Computed values

Crystal; Symmetry; Functional; Result; observed
HfO₂; Pnma; r2SCAN; "mass density 8.29 g/cm3; cohesive energy of the solid 7.68 eV/atom"; "HfO2 (monoclinic, P21/c): cohesive energy = 7.81 eV per atom (atomization enthalpy at 298 K, thermochemical cycle); HfO2 (phase not stated): density = 10.108 g/cm³ (X-ray diffraction)"
Gd₂SnO₅; C2/m; r2SCAN+rVV10; "mass density 7.49 g/cm3; formation energy ΔEcp relative to the most competing phases 32 meV per atom; cohesive energy of the solid 6.41 eV/atom"; -
ZrTa3Al2C2; P3m1; r2SCAN; "mass density 9.909 g/cm3; average nearest-neighbor distance ⟨dNN⟩ 2.361 Å; a 3.123 Å; c 14.13 Å; mean distance d_avg of the 3 nearest atoms from the Ta site 2.182 Å"; -
Ta3VO8; Cmmm; r2SCAN; "mass density 8.68 g/cm3; formation energy ΔEcp relative to the most competing phases 25 meV per atom; cohesive energy of the solid 7.20 eV/atom"; -
Y₅Si₂; P2₁/m; r2SCAN; "mass density 4.21 g/cm3; formation energy ΔEcp relative to the most competing phases 171 meV per atom; cohesive energy of the solid 4.70 eV/atom; total density of states (TDOS) at EF 0.72 per eV per atom"; -
Na₄CdP₂; R3̄m; r2SCAN; "mass density 2.40 g/cm3; formation energy ΔEcp relative to the most competing phases 1 meV per atom; cohesive energy of the solid 2.20 eV/atom"; -
K2AgF5; P4/mmm; r2SCAN; "mass density 3.277 g/cm3; average nearest-neighbor distance ⟨dNN⟩ 2.251 Å; a 5.811 Å; c 4.218 Å; average nearest-neighbor distance around K (CN = 10) 2.937 Å"; -
Ti₄CrGe₃; I4/mcm; r2SCAN; "mass density 6.23 g/cm3; formation energy ΔEcp relative to the most competing phases 21 meV per atom; cohesive energy of the solid 4.86 eV/atom; total density of states (TDOS) at EF 0.56 per eV per atom"; -